[r2SCAN meta-GGA] K2Ti(TeO3)3 (space group P63/m): unit cell volume (Z = 2) = 592.5 Å³
[r²SCAN+rVV10] Nb2Se (space group P4/nmm): unit cell volume = 114.1 Å³, number of formula units Z = 2
[SOGGA11] Zr3TiC2Ge2 (space group P3m1): unit cell volume = 128.8 Å³, number of formula units Z = 1
[SevenNet-0 (machine-learned potential)] Hf6MnVN2 (space group Amm2): unit cell volume = 327.3 Å³, number of atoms in the cell = 20, volume per atom = 16.36 Å³
[r2SCAN meta-GGA] Cu4Te5Se (space group Pmmn): unit cell volume = 480.0 Å³, number of atoms in the cell = 20
[r2SCAN meta-GGA] InNi8CuSn2 (space group P3m1): unit cell volume = 152.9 Å³, number of atoms in the cell = 12
[r2SCAN meta-GGA] Cd2Zn3S5 (space group R3m): unit cell volume (hexagonal axes) = 653.7 Å³, number of formula units Z = 3, volume per atom = 21.79 Å³
[PET-OMat-S (machine-learned potential)] Lu2S3 (space group Pnma): unit cell volume (20 atoms) = 407.0 Å³, volume per atom = 20.35 Å³
[HISS] orthorhombic perovskite YScO3: unit cell volume = 242.4 Å³, number of formula units Z = 4
[r²SCAN+rVV10] LuMoN3 (space group R3c): unit cell volume (hexagonal axes, 30 atoms) = 363.0 Å³
[r2SCAN meta-GGA] Y3RuGa3Ge2 (space group P-62m): unit cell volume = 177.4 Å³, number of formula units Z = 1
[rMS-RPBEl] 2H-GaAs: unit cell volume = 93.73 Å³, number of atoms in the cell = 4
[MACE-MPA-0 (machine-learned potential)] MgZnO2 (space group R-3m): unit cell volume (hexagonal axes) = 238.4 Å³, number of formula units Z = 6, volume per atom = 9.934 Å³
[PET-MAD-S 1.6 (machine-learned potential)] YAuZnAl2 (space group I4mm): unit cell volume (10 atoms) = 189.9 Å³
[GGA-PBEsol] Cd3S2Se (space group R3m): unit cell volume (hexagonal axes) = 464.5 Å³, number of formula units Z = 3
[PET-MAD-S 1.6 (machine-learned potential)] Cs2YScSe4 (space group P-3m1): unit cell volume = 247.3 Å³, number of atoms in the cell = 8
[r2SCAN meta-GGA] Ta2RuAu (space group I4/mmm): unit cell volume = 130.2 Å³, number of formula units Z = 2
[HSE06 hybrid DFT] SrCuSeF (space group P4/nmm): unit cell volume (Z = 2) = 147.3 Å³, volume per atom = 18.42 Å³
[r²SCAN+rVV10] RuWO5 (space group P-1): unit cell volume (Z = 2) = 155.1 Å³
[r²SCAN+rVV10] NaPu2Cl6 (space group P42/mnm): unit cell volume = 535.0 Å³, number of formula units Z = 2
[PBE+SOC] K2HgO2 (space group I4/mmm): unit cell volume = 211.3 Å³, number of formula units Z = 2
[r2SCAN meta-GGA] MnCrO3 (space group Im-3): unit cell volume = 389.6 Å³, number of atoms in the cell = 40, volume per atom = 9.740 Å³
[rev-vdW-DF2] RhCuAl4 (space group P4/mcc): unit cell volume = 185.8 Å³, number of formula units Z = 2, volume per atom = 15.49 Å³
[PET-OMat-S (machine-learned potential)] PtB3 (space group P-6m2): unit cell volume = 35.64 Å³, number of atoms in the cell = 4, volume per atom = 8.911 Å³